Calculated properties

With r²SCAN, we obtain for orthorhombic ZnNi6P3 (Cmc21, orthorhombic) an energy of formation of -0.42 eV/atom.

With r²SCAN, we obtain for monoclinic Au6MnMg3 (P21/m, monoclinic) an energy of formation of -0.46 eV/atom.

With MS2, we obtain for tetragonal Al2ZnV (I-4m2, tetragonal) (remark: doubtful: it includes the strain energy of another functional's geometry) an energy of formation of -0.19 eV/atom.

Calculations on santarosaite (copper metaborate) with r2SCAN+U yield an energy of formation of -2.18 eV/atom.

Calculations on tetragonal Ba7Sb3O2 (I4/mmm, tetragonal) with r2SCAN+rVV10 yield an energy of formation of -1.81 eV/atom.

With PBEsol, we obtain for monoclinic TlNa2KBr4 (P2/m, monoclinic) an energy of formation of -1.51 eV/atom.

Calculations on C15 TaV2 (Fd-3m) with r2SCAN+D4 yield an energy of formation of -0.12 eV/atom.

Calculations on monoclinic Pd8CoMn2 (C2/m, monoclinic) with r²SCAN (remark: doubtful: it includes the strain energy of another functional's geometry) yield an energy of formation of -0.25 eV/atom.

With r²SCAN, we obtain for tetragonal CuIr3La2Ge4 (P-4m2, tetragonal) an energy of formation of -0.76 eV/atom.

With SCAN, we obtain for tetragonal Mo2TiN (P4/nmm, tetragonal) an energy of formation of -0.89 eV/atom.

Calculations on Zr23RuN12 (Pmm2) with r²SCAN yield an energy of formation of -1.32 eV/atom.

With r²SCAN, we obtain for TiTaC2 (R-3m) an energy of formation of -0.89 eV/atom.